r²SCAN run on La2HgOsO8 (space group C2/m) finished: volume of the conventional unit cell (Z = 2) = 359.8 Å³
r²SCAN run on LuSc2WRu4 (space group Fd-3m) finished: unit cell volume (128 atoms) = 2089 Å³
r²SCAN run on Co2Ni9Zn (space group P4/mmm) finished: conventional cell volume = 128.9 Å³, number of formula units Z = 1
GGA-PBE run on TiSi2 (titanium disilicide) (space group Fm-3m, #225) finished: conventional cell volume (Z = 4) = 214.1 Å³
r2SCAN+rVV10 run on CuC5N3H4S (space group P21, #4) finished: unit-cell volume (Z = 2) = 310.9 Å³
r2SCAN+U run on K3CrBr5F (space group Pm, #6) finished: unit cell volume (Z = 1) = 295.9 Å³, volume per atom = 29.59 Å³
GGA-PBEsol run on Cr3Au5 (space group Cmmm) (remark: not the ground state) finished: conventional cell volume = 261.2 Å³, number of atoms in the cell = 16, volume per atom = 16.32 Å³
PBEsol+D3(BJ) run on Zn2Al2O5 (space group P63/mmc, #194) finished: unit cell volume (Z = 2) = 182.2 Å³
PET-MAD-S 1.6 (machine-learned potential) run on InAl2GaAsP3 (space group Pm) finished: cell volume = 178.3 Å³, number of formula units Z = 1
GFN1-xTB (tight binding) run on SiGe (space group P63/mmc, #194) finished: unit cell volume = 74.33 Å³, number of atoms in the cell = 4, volume per atom = 18.58 Å³
r²SCAN run on Y7H2O7F5 (space group C2/m, #12) finished: cell volume (Z = 4) = 1093 Å³
r2SCAN+rVV10 run on Ag2HgGeSe3S (space group Cm) finished: unit-cell volume (16 atoms) = 399.2 Å³
r2SCAN+rVV10 run on Na2IrO4 (space group Pbam, #55) finished: volume of the conventional unit cell = 165.9 Å³, number of formula units Z = 2, volume per atom = 11.85 Å³
r²SCAN run on AgGdO2 (space group R-3m, #166) finished: unit cell volume (hexagonal axes, 12 atoms) = 206.6 Å³
r²SCAN run on Mg4AgAu15 (space group P4/mmm, #123) finished: cell volume V = 346.4 Å³, number of formula units Z = 1
GGA-PBEsol run on Ru7Ni (space group Fm-3m, #225) finished: unit cell volume = 417.8 Å³, number of formula units Z = 4
r²SCAN run on PbCdF6 (space group R-3, #148) finished: unit cell volume (hexagonal axes, Z = 3) = 375.1 Å³
r²SCAN run on BaAg3Si (space group I4mm, #107) finished: unit-cell volume = 231.9 Å³, number of atoms in the cell = 10
r2SCAN+rVV10 run on diindium pentatelluride(I) finished: conventional cell volume = 982.0 Å³, number of formula units Z = 4, volume per atom = 35.07 Å³
GGA-PBEsol run on Zr3SiO8 (space group R-3m) finished: unit cell volume (hexagonal axes) = 372.9 Å³, number of atoms in the cell = 36
r2SCAN+U+rVV10 run on Ni2CrCl6 (space group Pnnm, #58) finished: unit cell volume = 357.5 Å³, number of formula units Z = 2, volume per atom = 19.86 Å³
PET-OMat-S (machine-learned potential) run on Ni4S (space group P-421c, #114) finished: unit cell volume = 111.8 Å³, number of atoms in the cell = 10
r²SCAN run on UNTe (space group P4/nmm) finished: cell volume = 141.4 Å³, number of atoms in the cell = 6, volume per atom = 23.57 Å³
WC run on AuZn (space group I41/amd, #141) finished: unit-cell volume (Z = 4) = 124.2 Å³
WC run on CSi5N8 (space group F-43m, #216) finished: cell volume V (56 atoms) = 437.0 Å³, volume per atom = 7.804 Å³
rVV10 run on HOF (space group P212121, #19) (remark: doubtful: two programs disagree under rVV10) finished: cell volume (Z = 4) = 111.2 Å³
r²SCAN run on YAl3C3 (space group Pbca, #61) finished: unit cell volume (56 atoms) = 700.6 Å³
r²SCAN run on V3Fe3Sn4 (space group P1, #1) finished: cell volume V = 174.6 Å³, number of atoms in the cell = 10
r²SCAN run on Hf3PdCoCuAl3 (space group P-6, #174) finished: volume of the conventional unit cell (Z = 1) = 144.9 Å³
HSE run on NaInGeO4 (space group I-4, #82) finished: conventional cell volume (14 atoms) = 228.7 Å³, volume per atom = 16.34 Å³
MACE-MPA-0 (machine-learned potential) run on TaCrN2 (space group Pmm2) finished: cell volume = 38.76 Å³, number of formula units Z = 1
PET-MAD-S 1.6 (machine-learned potential) run on Y2CdP2Br2 (space group R3m) finished: unit cell volume (hexagonal axes, Z = 6) = 1234 Å³, volume per atom = 29.37 Å³